Simulation summary

Formula  Symmetry  Method  Formation enthalpy [eV atom⁻¹]
monoclinic niobium oxide diiodide (NbOI2)  C2/m  r2SCAN+D3(BJ)  -1.63